Computed values

With r²SCAN, we obtain for orthorhombic Au1 Ca1 Zn5 (Pnma) a states at the Fermi level per eV per atom of its element (Ca 3d) of 0.26, a states at the Fermi level per eV per atom of its element (Au 5d) of 0.029 and a states at the Fermi level per eV per atom of its element (Zn 3d) of 0.003.

Calculations on trigonal SrZn₂P₂(0001) with a cubic YMg(111) overlayer with r2SCAN+rVV10 yield a shortest distance across of 2.61 Å and an interface dipole of -1.53 eV.

When S2 Zr1 (phase not stated) is measured, the band gap is 1.68 eV (indirect). Calculations on hexagonal S2 Zr1 (P6₃mc) with HSE yield a calculated least direct gap of 2.42 eV and a calculated band gap with spin-orbit coupling of 1.77 eV.

Calculations on Y5Rh4Cu (P4/mmm) with r²SCAN yield a width of hyperbolic range of 0.00 eV and a mean interband ε2 from 800 to 2500 nm of 36.

Calculations on orthorhombic Mo1 Si6 Ti2 (C222) with r²SCAN yield a bulk modulus of 172 GPa.

With r²SCAN, we obtain for AcIrAsO (P4/nmm) a resistivity times mean free path along worst axis of 338 ×10⁻¹⁶ Ω m².

With r2SCAN+U, we obtain for cubic K2 O6 Ta1 W1 (Fm3̄m) a field gradient Vzz (O) of 3.37 ×10²¹ V/m², a field gradient's asymmetry (O) of 0.00, a quadrupole coupling size (O) of 2.08 MHz and a highest NQR line (O) of 0.625 MHz.

With r²SCAN, we obtain for tetragonal Ni12 Si3 Ta1 (P4/mmm) a colour CIELAB (L*) of 83, a colour CIELAB (a*) of 2, a colour CIELAB (b*) of 7 and a colour CIELAB (C*) of 7.

Calculations on monoclinic F6 Sr1 Zn2 (C2/m) with HSE yield an electronic permittivity of 2.07, a refractive index of 1.44, a birefringence of 0.018, a reflectance below the gap of 0.032 and an electronic polarisability of 8.28 Å³ per formula unit.

With HSE06+SOC, we obtain for holes in Sr3ScRhO6 (R-3c) a Seebeck coefficient at 900 K (doping 1e+18 per cm³) of 798 μV/K, a Seebeck coefficient at 900 K (doping 1e+19 per cm³) of 599 μV/K, a Seebeck coefficient at 900 K (doping 1e+20 per cm³) of 401 μV/K and a Seebeck coefficient at 900 K (doping 1e+21 per cm³) of 208 μV/K.

With r²SCAN, we obtain for La2Zn3Al (Fmmm) a nearest neighbours (Zn–Al) of 2.59 Å and a nearest neighbours (La–Zn) of 3.23 Å.

Calculations on LiCrGe2O6 (P21/c) with r2SCAN+U yield an energy above hull of 29 meV/atom and a density of 4.59 g/cm³.

Calculations on Ge3C (R3m) with DFT-LDA yield a volume of 16.7 Å³ per atom.

Calculations on tetragonal Br3 Cl1 Cs1 Ge1 Rb1 (I4mm) with HISS (remark: doubtful: the cell and its end members may not have kept one structure) yield an energy of mixing from CsRbGeBr4 and CsRbGeCl4 in the I4mm structure of 13.65 meV/atom.

Calculations on tetragonal Au1 Ba2 Ge3 Pd4 (P4̄m2) with r²SCAN yield a wavelength (dip in reflectance) of 450 nm and a reflectance (dip in reflectance) of 34 %.

Experimentally, Cu3AsS4 (phase not stated) has a longitudinal speed of sound of 5.5 km/s (298 K, ultrasound) and a transverse speed of sound of 3.3 km/s (298 K, ultrasound). Calculations on luzonite (Cu₃AsS₄) with r²SCAN yield a bulk over shear modulus of 2.30, a longitudinal sound speed of 5.36 km/s, a transverse sound speed of 2.81 km/s, a mean sound speed of 3.15 km/s, a Debye temperature of 357 K and a minimum lattice thermal conductivity of 0.89 W/(m K).